Calculated properties

r²SCAN with HSE06 band edges run on larnite (dicalcium silicate), manganese incorporated on the calcium sublattice, 4e (0.02, 0.0, 0.3), under optimal growth conditions for forming this defect (remark: further charges may be stable) finished: formation energy in the +2 charge state with the Fermi level at the valence band maximum = -1.96 eV, formation energy in the -1 charge state with the Fermi level at the valence band maximum = 7.17 eV, formation energy in the -2 charge state with the Fermi level at the valence band maximum = 13.53 eV, formation energy in the -3 charge state with the Fermi level at the valence band maximum = 19.64 eV
r²SCAN+rVV10 with HSE06 band edges run on Sb4Se3S3 in Pmc2_1, interstitial selenium, at the allowed chemical potentials that minimize its formation energy (remark: further charges may be stable) finished: formation energy in the +4 charge state with the Fermi level at the valence band maximum = -0.45 eV, formation energy in the +3 charge state with the Fermi level at the valence band maximum = -0.36 eV, formation energy in the +2 charge state with the Fermi level at the valence band maximum = 0.26 eV, formation energy in the +1 charge state with the Fermi level at the valence band maximum = 1.13 eV
r²SCAN with HSE06 band edges run on Sr3Ge2B6O16 in P-1, antimony incorporated on the germanium sublattice, at the allowed chemical potentials that minimize its formation energy finished: formation energy in the -1 charge state with the Fermi level at the valence band maximum = 5.43 eV
r²SCAN with HSE06 band edges run on Sr2RhSbO6 in P21/c, F on O's site, site 4e at 0.19 0.21 0.46, in the growth that favours it most (remark: further charges may be stable) finished: formation energy in the +1 charge state with the Fermi level at the valence band maximum = 0.15 eV
r²SCAN with HSE06 band edges run on UO3 in Pm-3m, interstitial O, in equilibrium with the phases into which the crystal would decompose (remark: The perfect crystal gains by a distortion that a defect or a carrier set off in another calculation, so it is probably unstable at 0 K, and these numbers are for the undistorted form) finished: formation energy in the +2 charge state with the Fermi level at the valence band maximum = 0.10 eV, formation energy in the +1 charge state with the Fermi level at the valence band maximum = 0.39 eV, formation energy in the 0 charge state with the Fermi level at the valence band maximum = 1.48 eV, formation energy in the -1 charge state with the Fermi level at the valence band maximum = 4.36 eV, formation energy in the -2 charge state with the Fermi level at the valence band maximum = 6.18 eV
r²SCAN with HSE06 band edges run on rutile titanium dioxide in P4_2/mnm, erbium incorporated on the titanium sublattice, at the allowed chemical potentials that minimize its formation energy (remark: further charges may be stable) finished: formation energy in the -1 charge state with the Fermi level at the valence band maximum = 3.00 eV
r²SCAN+rVV10 with HSE06 band edges run on cesium potassium antimonide in Fm-3m, tellurium incorporated on the antimony sublattice, at the allowed chemical potentials that minimize its formation energy (remark: further charges may be stable) finished: formation energy in the +1 charge state with the Fermi level at the valence band maximum = -0.63 eV, formation energy in the 0 charge state with the Fermi level at the valence band maximum = 1.12 eV
r²SCAN+rVV10 with HSE06 band edges run on Cu2CdSnTeSe3 in Cm, F on Se's site, site 2a at 0.88 0 0.77, in the growth that favours it most finished: formation energy in the +1 charge state with the Fermi level at the valence band maximum = 1.00 eV, formation energy in the -1 charge state with the Fermi level at the valence band maximum = 1.79 eV
r²SCAN with HSE06 band edges run on dicalcium aluminate in Ima2, vacant calcium site, at the allowed chemical potentials that minimize its formation energy (remark: further charges may be stable) finished: formation energy in the -1 charge state with the Fermi level at the valence band maximum = 4.23 eV, formation energy in the -2 charge state with the Fermi level at the valence band maximum = 5.66 eV
r²SCAN with HSE06 band edges run on Al2AsP in P-4m2, vacant aluminum site, at the allowed chemical potentials that minimize its formation energy (remark: further charges may be stable) finished: formation energy in the +3 charge state with the Fermi level at the valence band maximum = 1.51 eV, formation energy in the +2 charge state with the Fermi level at the valence band maximum = 2.16 eV, formation energy in the +1 charge state with the Fermi level at the valence band maximum = 2.67 eV, formation energy in the 0 charge state with the Fermi level at the valence band maximum = 3.62 eV, formation energy in the -1 charge state with the Fermi level at the valence band maximum = 4.53 eV, formation energy in the -2 charge state with the Fermi level at the valence band maximum = 5.67 eV
r²SCAN with HSE06 band edges run on cristobalite-type boron arsenate, silicon incorporated on the boron sublattice, at the allowed chemical potentials that minimize its formation energy (remark: further charges may be stable) finished: formation energy in the +1 charge state with the Fermi level at the valence band maximum = -2.52 eV, formation energy in the 0 charge state with the Fermi level at the valence band maximum = 2.87 eV, formation energy in the -1 charge state with the Fermi level at the valence band maximum = 7.09 eV
r²SCAN with HSE06 band edges run on Tb3ONSe2 in C2/m, interstitial hydrogen atom, at the allowed chemical potentials that minimize its formation energy finished: formation energy in the +1 charge state with the Fermi level at the valence band maximum = -0.92 eV, formation energy in the -1 charge state with the Fermi level at the valence band maximum = 3.24 eV
r²SCAN+rVV10 with HSE06 band edges run on hafnium disulfide in R-3m, scandium incorporated on the hafnium sublattice, at the allowed chemical potentials that minimize its formation energy (remark: further charges may be stable) finished: formation energy in the -1 charge state with the Fermi level at the valence band maximum = 1.39 eV
r²SCAN with HSE06 band edges run on Zr2CaTeO8 in Cmmm, nickel incorporated on the zirconium sublattice, at the allowed chemical potentials that minimize its formation energy finished: formation energy in the -1 charge state with the Fermi level at the valence band maximum = 4.26 eV, formation energy in the -2 charge state with the Fermi level at the valence band maximum = 6.15 eV, formation energy in the -3 charge state with the Fermi level at the valence band maximum = 10.05 eV
r²SCAN with HSE06 band edges run on beta-sodium gallate, interstitial gallium, at the allowed chemical potentials that minimize its formation energy (remark: further charges may be stable) finished: formation energy in the +1 charge state with the Fermi level at the valence band maximum = -0.42 eV
r²SCAN with HSE06 band edges run on CaTiTeO6 in P312, Al on Ti's site, in the growth that favours it most finished: formation energy in the -1 charge state with the Fermi level at the valence band maximum = 2.86 eV
r²SCAN with HSE06 band edges run on Al2Ge2O7 in C2/c, interstitial hydrogen atom, at the allowed chemical potentials that minimize its formation energy finished: formation energy in the +1 charge state with the Fermi level at the valence band maximum = -2.24 eV, formation energy in the -1 charge state with the Fermi level at the valence band maximum = 6.68 eV
r²SCAN+rVV10 with HSE06 band edges run on C4H4CaO6 in C2/c, Ca vacancy, in equilibrium with the phases into which the crystal would decompose (remark: further charges may be stable) finished: formation energy in the 0 charge state with the Fermi level at the valence band maximum = 2.89 eV, formation energy in the -1 charge state with the Fermi level at the valence band maximum = 6.54 eV, formation energy in the -2 charge state with the Fermi level at the valence band maximum = 8.91 eV
r²SCAN+rVV10 with HSE06 band edges run on alpha-magnesium bismuthide in P-3m1, interstitial bismuth, at the allowed chemical potentials that minimize its formation energy finished: formation energy in the 0 charge state with the Fermi level at the valence band maximum = 1.73 eV, formation energy in the -1 charge state with the Fermi level at the valence band maximum = 1.73 eV
r²SCAN+rVV10 with HSE06 band edges run on BaGaAlTe4 in P4/nbm, Al vacancy, in the growth that favours it most (remark: further charges may be stable) finished: formation energy in the +2 charge state with the Fermi level at the valence band maximum = 1.21 eV, formation energy in the +1 charge state with the Fermi level at the valence band maximum = 1.52 eV, formation energy in the -1 charge state with the Fermi level at the valence band maximum = 2.87 eV, formation energy in the -2 charge state with the Fermi level at the valence band maximum = 4.10 eV, formation energy in the -3 charge state with the Fermi level at the valence band maximum = 5.83 eV
r²SCAN with HSE06 band edges run on γ-tin nitride, tin-on-nitrogen antisite defect, in equilibrium with the host's decomposition products finished: formation energy in the +3 charge state with the Fermi level at the valence band maximum = 1.21 eV, formation energy in the +2 charge state with the Fermi level at the valence band maximum = 2.78 eV, formation energy in the +1 charge state with the Fermi level at the valence band maximum = 4.38 eV, formation energy in the 0 charge state with the Fermi level at the valence band maximum = 6.01 eV
r²SCAN+rVV10 with HSE06 band edges run on SnCdAg2Se2S2 in Fmm2, nitrogen incorporated on the sulfur sublattice, at the allowed chemical potentials that minimize its formation energy finished: formation energy in the 0 charge state with the Fermi level at the valence band maximum = 4.00 eV, formation energy in the -1 charge state with the Fermi level at the valence band maximum = 4.09 eV
r²SCAN+rVV10 with HSE06 band edges run on iodyl disulfate in P2_1/c, interstitial oxygen, in equilibrium with the host's decomposition products finished: formation energy in the +2 charge state with the Fermi level at the valence band maximum = -2.02 eV, formation energy in the +1 charge state with the Fermi level at the valence band maximum = -0.47 eV, formation energy in the -1 charge state with the Fermi level at the valence band maximum = 3.78 eV, formation energy in the -2 charge state with the Fermi level at the valence band maximum = 5.93 eV
r²SCAN with HSE06 band edges run on MgZn3O4 in Cm, interstitial O, in the growth that favours it most (remark: further charges may be stable) finished: formation energy in the 0 charge state with the Fermi level at the valence band maximum = 2.65 eV, formation energy in the -1 charge state with the Fermi level at the valence band maximum = 5.49 eV, formation energy in the -2 charge state with the Fermi level at the valence band maximum = 8.04 eV
r²SCAN with HSE06 band edges run on gamma-yttrium disilicate, vacant oxygen site, 2a site (0, 0, 0), most favorable growth conditions for the defect (remark: further charges may be stable) finished: formation energy in the +2 charge state with the Fermi level at the valence band maximum = -6.23 eV, formation energy in the 0 charge state with the Fermi level at the valence band maximum = 1.38 eV
r²SCAN with HSE06 band edges run on hexagonal La2O3 in P-3m1, S on O's site, site 1a at 0 0 0, in the growth that favours it most (remark: further charges may be stable) finished: formation energy in the 0 charge state with the Fermi level at the valence band maximum = 1.09 eV, formation energy in the -1 charge state with the Fermi level at the valence band maximum = 6.41 eV, formation energy in the -2 charge state with the Fermi level at the valence band maximum = 11.77 eV
r²SCAN+rVV10 with HSE06 band edges run on W3Te2Se4 in P-6m2, rhenium incorporated on the tungsten sublattice, 1a site (0, 0, 0), most favorable growth conditions for the defect finished: formation energy in the +1 charge state with the Fermi level at the valence band maximum = -0.09 eV, formation energy in the 0 charge state with the Fermi level at the valence band maximum = 0.95 eV
r²SCAN with HSE06 band edges run on CsK2HoP2O8 in P-3m1, potassium-on-cesium antisite defect, at the allowed chemical potentials that minimize its formation energy finished: formation energy in the 0 charge state with the Fermi level at the valence band maximum = 0.35 eV, formation energy in the -1 charge state with the Fermi level at the valence band maximum = 7.73 eV
r²SCAN+rVV10 with HSE06 band edges run on scandium oxychloride in Pmmn, zirconium incorporated on the scandium sublattice, at the allowed chemical potentials that minimize its formation energy finished: formation energy in the +1 charge state with the Fermi level at the valence band maximum = -3.97 eV, formation energy in the 0 charge state with the Fermi level at the valence band maximum = 0.84 eV, formation energy in the -1 charge state with the Fermi level at the valence band maximum = 6.21 eV, formation energy in the -2 charge state with the Fermi level at the valence band maximum = 12.00 eV, formation energy in the -3 charge state with the Fermi level at the valence band maximum = 18.14 eV
r²SCAN+rVV10 with HSE06 band edges run on hexagonal antiperovskite Ba3SbN in P6_3/mmc, chromium incorporated on the barium sublattice, at the allowed chemical potentials that minimize its formation energy (remark: further charges may be stable) finished: formation energy in the +1 charge state with the Fermi level at the valence band maximum = 0.98 eV, formation energy in the 0 charge state with the Fermi level at the valence band maximum = 1.68 eV
r²SCAN with HSE06 band edges run on BiAg3O3 in I4_1, interstitial bismuth, in equilibrium with the host's decomposition products (remark: further charges may be stable) finished: formation energy in the +2 charge state with the Fermi level at the valence band maximum = 1.91 eV, formation energy in the +1 charge state with the Fermi level at the valence band maximum = 2.76 eV, formation energy in the 0 charge state with the Fermi level at the valence band maximum = 4.39 eV, formation energy in the -1 charge state with the Fermi level at the valence band maximum = 6.07 eV
r²SCAN with HSE06 band edges run on Cu3PSe2S2 in Pmn2_1, vacant selenium site, 2a site (0, 0.14, 0.61), most favorable growth conditions for the defect (remark: further charges may be stable) finished: formation energy in the 0 charge state with the Fermi level at the valence band maximum = 0.92 eV